Simulation summary

| Crystal | Symmetry | System | Functional | Remark | Result |
|---|---|---|---|---|---|
| Sn2(SO4)F2·H2O | P21/c, monoclinic | - | r²SCAN+rVV10 | - | computed direct band gap 4.24 eV; computed SOC-corrected band gap 4.07 eV |
| Ba2Pd3Cu | R-3m, rhombohedral | - | r2SCAN meta-GGA | - | Re(ε) at 633 nm 4.8; ε″(633 nm) 19 |
| La15GdO24 | C2, monoclinic | 600 K | r2SCAN meta-GGA | - | cubic-to-harmonic force ratio in percent at classical thermal displacements 21; four-phonon scattering as a percentage of all scattering of heat-carrying phonons 5; coherences' conductivity κC as a percentage of total lattice thermal conductivity 22 |
| NaErSe2 (0001) | R-3m, rhombohedral | top layer a half-occupied layer of Na, then Se, from the bulk band edges | r2SCAN meta-GGA | 4f levels left out | surface electron affinity 0.92 eV |
| Ca2V2O7 | C2/m | O vacancy, site 2c at 0 0 0.5 | HSE06 hybrid DFT | further charges may be stable | (+2/+1) CTL above the VBM 3.65 eV; (+2/+1) CTL below the CBM 1.12 eV; (+1/0) CTL above the VBM 4.24 eV; (+1/0) CTL below the CBM 0.53 eV |
| Li3CmBi2 | P-3m1, trigonal | - | r2SCAN meta-GGA | - | barycentre of the filled part of the Bi 6p band referenced to the Fermi energy -2.50 eV |
| K3TcC4N4O2 | P-1, triclinic | neutral vacant potassium site (VK) (6-fold site), 28-atom simulation cell, with respect to the elemental phases | r²SCAN+D3(BJ) | - | formation energy E_f 5.67 eV |
| Pb3ZrO8 | P2, monoclinic | - | HSE06 hybrid DFT | - | computed direct band gap 2.10 eV; computed SOC-corrected band gap 2.02 eV; density ρ 8.81 g/cm³; ΔE vs. competing phases 31 meV atom⁻¹ |
| Ga0.9Zr0.1O1.55/4H-SiC gate stack | - | - | dielectric-dependent PBE0 | a learned potential made the glass | computed dielectric film band gap (Eg) 4.924 eV |
| IrIn | C2/m | - | r2SCAN meta-GGA | - | formation enthalpy -0.13 eV per atom |
| ZrMoB2 | Amm2, orthorhombic | - | r2SCAN meta-GGA | - | formation enthalpy -0.72 eV per atom |
| tetragonal YC2 | I4/mmm | - | r²SCAN-L | - | mean density of states in a window of roughly ±0.4 eV centred on EF 0.261 states/eV per atom |